DFT results

compound; symmetry; system; functional; remark; E_surf [J/m^2]
ZnBeO2; Pna21; (010) surface; DFT (r2SCAN); -; 1.3
Br2HK(11-20); P63/mmc, #194; 5.1 Å thick film; r2SCAN+rVV10; -; 0.1
Pd3Ti(10-13); P63/mmc, #194; -; DFT (r2SCAN); -; 1.9
beta-B4MnO7(110); -; B-terminated, with O beneath; r2SCAN+U; -; 0.5
Mo5Ti3(010); C2/m, #12; 4.5 Å thick film; hybrid DFT (HSE06); doubtful: it includes the strain energy of another functional's geometry; 2.7
BCrZr(001); P4/nmm, #129; 6.7 Å thick film; hybrid DFT (HSE06); doubtful: it includes the strain energy of another functional's geometry; 1.9
S3Sb8(0001); R-3m, #166; -; r2SCAN+rVV10; -; 0.2
N3TiV2(01-12); R-3m, #166; -; DFT (r2SCAN); -; 1.8
Ho4Tl5(10-12); P63/mcm, #193; -; DFT (r2SCAN); perhaps lowered by a distortion; 0.9
Cd5MnO4(OH)7F2; P3m1; (10-10) surface, no spin; r2SCAN+rVV10; perhaps lowered by a distortion; 0.4
Ag2GeHgS3Te(010); Cm, #8; -; r2SCAN+rVV10; -; 0.5
GaO6TaTi(100); P42nm, #102; -; DFT (r2SCAN); -; 1.1
Cu2LaNi3(21-30); P6/mmm, #191; non-spin-polarized; DFT-PBEsol; -; 1.9
Zr2S; Pnnm; (010) surface, ending in S (out of ZrS) over half a plane of Zr, Zr (out of ZrS), S, Zr, Zr2S, Zr, Zr, Zr2S, Zr, S, ZrS, 2 Zr, ZrS and S; DFT (r2SCAN); -; 1.5
La5Pb3; P63/mcm; (10-11) surface, ending in La over Pb; DFT (r2SCAN); -; 0.8
BiGa3InKNa3Sb15(100); Pm, #6; -; r2SCAN+rVV10; may be polar; 0.6
Cu2S(100); Pn-3m, #224; -; r2SCAN+rVV10; perhaps lowered by a distortion; 0.4
BFe2SiY(100); I4mm, #107; 3.7 Å thick film; hybrid DFT (HSE06); doubtful: it includes the strain energy of another functional's geometry; 1.8
Cu2InSi; P21/m; (100) surface, 7.9 Å film; DFT (r2SCAN); -; 1.2
CaYAlSiO6; Pc; (201) surface; DFT (r2SCAN); -; 1.5
U2Pd2Sn; P4/mbm; (100) surface, 11.2 Å film; DFT-PBEsol; -; 1.6
AlScSe5Sr2(100); Cmc21, #36; terminated by half a layer of AlScSe5Sr2, with AlScSe5Sr2 beneath; r2SCAN+rVV10; -; 0.9
TiVW2; Fm-3m; (210) surface; DFT (r2SCAN); -; 2.9
N4YZr3(110); Cmmm, #65; terminated by half a layer of YZr, with 2 N beneath; DFT (r2SCAN); -; 2.5